DFT results

Crystal & Space group & Method & Remark & Result \\
\hline
cubic NiCu & Pm-3m, cubic & HISS & another spin order may be lower & magnetic moment 0.65 μB/formula unit \\
CaLaFeSnO6 & Pc & r2SCAN meta-GGA & - & net magnetic moment 0.00 μB per formula unit \\
rhombohedral Cu3NiCr8S16 & R3m, rhombohedral & r2SCAN meta-GGA & - & total magnetic moment 19.44 μB/formula unit \\
triclinic BaBS3 & P1, triclinic & r2SCAN meta-GGA & - & total spin moment per formula unit 0.00 μB \\
Mn2CoNi2 & I4mm & GGA-PBEsol & doubtful; another spin order may be lower & magnetic moment per formula unit 2.10 μB \\
AlPS4 & P-42c & r²SCAN+rVV10 & - & net moment 0.00 μB/formula unit \\
Bi12CoIn3O28 & C2 & r2SCAN meta-GGA & - & total magnetic moment 0.00 μB/formula unit \\
hexagonal MoP & P-6m2, hexagonal & r2SCAN meta-GGA & - & total magnetic moment 0.00 μB per formula unit \\
tetragonal CrNi4 & I4/m, tetragonal & r2SCAN meta-GGA & - & magnetic moment per formula unit 0.00 μB \\
NaBa2FeS4 & P-1 & r2SCAN meta-GGA & - & net magnetic moment 0.00 μB/formula unit \\
orthorhombic VS & Pmmn, orthorhombic & GGA-PBEsol & - & magnetic moment 0.00 μB per formula unit \\
orthorhombic CaVF7 & Imma, orthorhombic & r²SCAN+rVV10 & - & magnetic moment 0.00 μB/formula unit \\
BaCuAs & P-6m2 & r2SCAN meta-GGA & - & total spin moment per formula unit 0.00 μB \\
cubic MgHfFe4 & F-43m, cubic & DFT-LDA & - & total magnetic moment per formula unit 5.63 μB \\
rhombohedral Na3Ce3CrO8 & R-3m, rhombohedral & r²SCAN+U & - & total magnetic moment 5.00 μB/formula unit \\
LiZrPdTl & F-43m & r²SCAN+rVV10 & - & net magnetic moment 0.00 μB per formula unit \\
SrCd2Ga2 & I4/mmm & r2SCAN meta-GGA & - & net magnetic moment 0.00 μB/formula unit \\
orthorhombic TbMgNi & Cmcm, orthorhombic & r2SCAN meta-GGA & 4f moments left out & magnetic moment per formula unit 0.00 μB \\
orthorhombic NaLiPu2Se4 & Cmcm, orthorhombic & r²SCAN+rVV10 & - & total magnetic moment 0.00 μB per formula unit \\
SrMn3Sn4O12 & Im-3 & r2SCAN meta-GGA & another spin order may be lower & magnetic moment 5.0 μB per formula unit \\
cubic Rh4Co4Hg4AlGa3 & P-43m, cubic & GGA-PBEsol & another spin order may be lower & magnetic moment 0.82 μB/formula unit \\
hexagonal PaGe & P6_3/mmc, hexagonal & r2SCAN meta-GGA & - & net moment 0.00 μB/formula unit \\
triclinic NiMn2NbO6 & P1, triclinic & HSE06 hybrid DFT & other calculations of this phase find no net moment & net magnetic moment 1.0 μB per formula unit \\
Zr2Ti3Bi2 & C2/m & r2SCAN meta-GGA & - & magnetic moment 0.00 μB per formula unit \\
trigonal Fe3Co10Pt & P3m1, trigonal & r2SCAN meta-GGA & another spin order may be lower & total magnetic moment 25.65 μB/formula unit \\
hexagonal Mg2SbN & P6_3/mmc, hexagonal & r2SCAN meta-GGA & - & magnetic moment 0.00 μB/formula unit \\
orthorhombic HfCo2In & Immm, orthorhombic & mBEEF & another spin order may be lower & total magnetic moment 1.42 μB/formula unit \\
tetragonal MnBi2O6 & P4_2/mnm, tetragonal & r2SCAN meta-GGA & other calculations of this phase find no net moment & total spin moment 2.58 μB per formula unit \\
tetragonal NaLi3Cl4 & I-42m, tetragonal & HSE06 hybrid DFT & - & total spin moment per formula unit 0.00 μB \\
CdBeS2 & I-42d & HSE06 hybrid DFT & - & total spin moment per formula unit 0.00 μB \\
hexagonal YNi3Mn2 & P6/mmm, hexagonal & DFT-LDA & another spin order may be lower & total spin moment 7.57 μB/formula unit \\
orthorhombic LaMg3Ru & Pnma, orthorhombic & r2SCAN meta-GGA & - & net moment 0.00 μB/formula unit \\